First-principles data

[r²SCAN with HSE06 band edges] YMoB₄ (Pbam), substitutional Si impurity at the B site (Si(B)), 4h site at (0.21, 0.81, 0.5), under the most favorable growth conditions for the defect: formation energy with Fermi level at valence band top (charge +1) = 0.60 eV, formation energy with Fermi level at valence band top (charge 0) = 1.12 eV
[r²SCAN+rVV10 with HSE06 band edges] BaLaAuTeSe₂ (Cmcm), substitutional N impurity at the Se site (N(Se)), growth conditions giving the lowest defect formation energy (remark: further charges may be stable): formation energy with Fermi level at valence band top (charge +1) = 3.65 eV, formation energy with Fermi level at valence band top (charge 0) = 3.60 eV, formation energy with Fermi level at valence band top (charge -1) = 3.81 eV
[r²SCAN with HSE06 band edges] T-YTaO4 (I41/a), interstitial O, in the growth that favours it most: formation energy with Fermi level at valence band top (charge +2) = 1.14 eV, formation energy with Fermi level at valence band top (charge +1) = 1.93 eV, formation energy with Fermi level at valence band top (charge 0) = 2.87 eV, formation energy with Fermi level at valence band top (charge -1) = 5.40 eV, formation energy with Fermi level at valence band top (charge -2) = 7.72 eV
[r²SCAN with HSE06 band edges] Zn2WO4 (C2/c), interstitial Zn, in the growth that favours it most (remark: further charges may be stable): formation energy with Fermi level at valence band top (charge 0) = 1.83 eV
[r²SCAN with HSE06 band edges] Dy₂ZnS₄ (Pnma), substitutional F impurity at the S site (F(S)), growth environment most conducive to this defect, lattice site 4c (0.07, 0.25, 0.74): formation energy with Fermi level at valence band top (charge +1) = -0.86 eV, formation energy with Fermi level at valence band top (charge -1) = 4.85 eV, formation energy with Fermi level at valence band top (charge -2) = 8.32 eV
[r²SCAN with HSE06 band edges] IrSbP (P2₁/c), substitutional O impurity at the P site (O(P)), growth conditions giving the lowest defect formation energy (remark: further charges may be stable): formation energy with Fermi level at valence band top (charge +1) = 1.98 eV, formation energy with Fermi level at valence band top (charge 0) = 2.70 eV, formation energy with Fermi level at valence band top (charge -1) = 3.38 eV
[r²SCAN with HSE06 band edges] clinopyroxene CaZnGe2O6 (C2/c), O vacancy, site 8f at 0.14 0.26 0.66, in the growth that favours it most (remark: further charges may be stable): formation energy with Fermi level at valence band top (charge +2) = -4.31 eV, formation energy with Fermi level at valence band top (charge +1) = -1.28 eV, formation energy with Fermi level at valence band top (charge 0) = 0.50 eV
[r²SCAN with HSE06 band edges] Ag₅(PO₄)Se (P4/nmm), Se vacancy (V(Se)), growth conditions giving the lowest defect formation energy (remark: further charges may be stable): formation energy with Fermi level at valence band top (charge 0) = 0.90 eV
[r²SCAN+rVV10 with HSE06 band edges] GeSeS (P2₁/c), substitutional N impurity at the Se site (N(Se)), growth conditions giving the lowest defect formation energy: formation energy with Fermi level at valence band top (charge +1) = 4.29 eV, formation energy with Fermi level at valence band top (charge 0) = 3.37 eV, formation energy with Fermi level at valence band top (charge -1) = 4.45 eV
[r²SCAN with HSE06 band edges] ordered Sr₀.₅Ca₀.₅CO₃ (Pmc2₁), O self-interstitial (Oᵢ), growth conditions giving the lowest defect formation energy: formation energy with Fermi level at valence band top (charge 0) = 2.98 eV, formation energy with Fermi level at valence band top (charge -1) = 5.47 eV, formation energy with Fermi level at valence band top (charge -2) = 8.15 eV
[r²SCAN+rVV10 with HSE06 band edges] ZB indium arsenide, substitutional Pb impurity at the In site (Pb(In)), growth conditions giving the lowest defect formation energy: formation energy with Fermi level at valence band top (charge +1) = 0.09 eV, formation energy with Fermi level at valence band top (charge 0) = 0.52 eV
[r²SCAN+rVV10 with HSE06 band edges] YSbSe₃ (P2₁/m), Sb on the Y site (Sb(Y)), growth conditions giving the lowest defect formation energy (remark: further charges may be stable): formation energy with Fermi level at valence band top (charge 0) = 0.01 eV
[r²SCAN+rVV10 with HSE06 band edges] ordered CdGe₀.₅Si₀.₅As₂ (I4̄), substitutional C impurity at the As site (C(As)), growth conditions giving the lowest defect formation energy: formation energy with Fermi level at valence band top (charge 0) = 2.95 eV, formation energy with Fermi level at valence band top (charge -1) = 2.97 eV
[r²SCAN+rVV10 with HSE06 band edges] barium trisulfide (P4̄2₁m), substitutional Br impurity at the S site (Br(S)), Wyckoff 4e, fractional coordinates (0.18, 0.68, 0.48), defect formation energy minimized over allowed chemical potentials: formation energy with Fermi level at valence band top (charge +1) = 0.69 eV, formation energy with Fermi level at valence band top (charge 0) = 1.18 eV, formation energy with Fermi level at valence band top (charge -1) = 2.47 eV
[r²SCAN with HSE06 band edges] SrSc2(SeO3)4 (P-1), La on Sr's site, in the growth that favours it most: formation energy with Fermi level at valence band top (charge +1) = -1.81 eV, formation energy with Fermi level at valence band top (charge 0) = 1.95 eV, formation energy with Fermi level at valence band top (charge -1) = 4.83 eV, formation energy with Fermi level at valence band top (charge -2) = 8.88 eV, formation energy with Fermi level at valence band top (charge -3) = 12.65 eV
[r²SCAN with HSE06 band edges] zinc blende Ge₀.₅Si₀.₅ (F4̄3m), substitutional Zr impurity at the Ge site (Zr(Ge)), growth conditions giving the lowest defect formation energy: formation energy with Fermi level at valence band top (charge +2) = 4.50 eV, formation energy with Fermi level at valence band top (charge 0) = 4.00 eV, formation energy with Fermi level at valence band top (charge -1) = 5.49 eV, formation energy with Fermi level at valence band top (charge -2) = 6.69 eV, formation energy with Fermi level at valence band top (charge -3) = 8.08 eV
[r²SCAN with HSE06 band edges] Tb2Ti2O5S2 (I4/mmm), S vacancy, in the growth that favours it most (remark: further charges may be stable): formation energy with Fermi level at valence band top (charge +2) = -1.97 eV, formation energy with Fermi level at valence band top (charge +1) = -0.12 eV, formation energy with Fermi level at valence band top (charge 0) = 1.77 eV
[r²SCAN with HSE06 band edges] ordered Cd₀.₇₅Zn₀.₂₅O (Pmn2₁), Zn self-interstitial (Znᵢ), growth conditions giving the lowest defect formation energy (remark: further charges may be stable): formation energy with Fermi level at valence band top (charge +2) = -2.10 eV, formation energy with Fermi level at valence band top (charge +1) = -0.85 eV
[r²SCAN with HSE06 band edges] orthorhombic iron disilicide, substitutional N impurity at the Si site (N(Si)), Wyckoff position 16g (0.13, 0.23, 0.45), chemical potential limit giving the lowest defect formation energy: formation energy with Fermi level at valence band top (charge +1) = 4.37 eV, formation energy with Fermi level at valence band top (charge 0) = 4.74 eV, formation energy with Fermi level at valence band top (charge -1) = 5.42 eV, formation energy with Fermi level at valence band top (charge -3) = 7.38 eV
[r²SCAN+rVV10 with HSE06 band edges] Ag2SnTe2S (Cmc21), Al on Sn's site, in the growth that favours it most (remark: further charges may be stable): formation energy with Fermi level at valence band top (charge -1) = 1.09 eV
[r²SCAN with HSE06 band edges] Pb₃GeO₅ (P2₁), Ge vacancy (V(Ge)), growth conditions giving the lowest defect formation energy: formation energy with Fermi level at valence band top (charge +4) = 2.50 eV, formation energy with Fermi level at valence band top (charge +3) = 2.05 eV, formation energy with Fermi level at valence band top (charge +2) = 2.81 eV, formation energy with Fermi level at valence band top (charge +1) = 3.75 eV, formation energy with Fermi level at valence band top (charge -1) = 5.19 eV, formation energy with Fermi level at valence band top (charge -2) = 6.54 eV
[r²SCAN+rVV10 with HSE06 band edges] ordered Cd₀.₇₅Zn₀.₂₅Te (I4̄2m), substitutional Li impurity at the Zn site (Li(Zn)), growth conditions giving the lowest defect formation energy: formation energy with Fermi level at valence band top (charge +1) = 1.25 eV, formation energy with Fermi level at valence band top (charge 0) = 0.91 eV, formation energy with Fermi level at valence band top (charge -1) = 0.97 eV
[r²SCAN with HSE06 band edges] AuGeAs (C2), substitutional Se impurity at the As site (Se(As)), growth conditions giving the lowest defect formation energy: formation energy with Fermi level at valence band top (charge +1) = 0.13 eV, formation energy with Fermi level at valence band top (charge 0) = 0.58 eV, formation energy with Fermi level at valence band top (charge -1) = 1.52 eV
[r²SCAN with HSE06 band edges] SrNiF₆ (R3̄m), substitutional Y impurity at the Sr site (Y(Sr)), growth conditions giving the lowest defect formation energy (remark: further charges may be stable): formation energy with Fermi level at valence band top (charge +1) = -1.26 eV, formation energy with Fermi level at valence band top (charge 0) = 0.98 eV